Compound  Symmetry  Functional  Result
CaBiGe(OH)Se3  C2/m  r²SCAN+rVV10  unit-cell volume 2075 Å³; number of formula units Z 12
tungsten(VI) nitride chloride  No. 102  r²SCAN+U+rVV10  unit-cell volume 449.4 Å³; number of formula units Z 4; volume per atom 22.47 Å³
AlNaSe$_{2}$  No. 140  r2SCAN  unit-cell volume 370.1 Å³; number of atoms in the cell 16
AlNiRhY$_{2}$  No. 44  r²SCAN+rVV10  unit-cell volume 192.0 Å³; number of formula units Z 2
MgZn2SeTe2  Imm2  PBEsol  unit-cell volume (Z = 2) 329.8 Å³; volume per atom 27.49 Å³
IrRbTe$_{2}$  No. 164  r²SCANh  unit-cell volume 117.7 Å³; number of atoms in the cell 4
Ir$_{3}$SnBa$_{2}$O$_{12}$  No. 5  r2SCAN  unit-cell volume 518.8 Å³; number of atoms in the cell 36
rutile SnO2  P42/mnm  PBE  unit-cell volume 74.92 Å³; number of formula units Z 2; volume per atom 12.49 Å³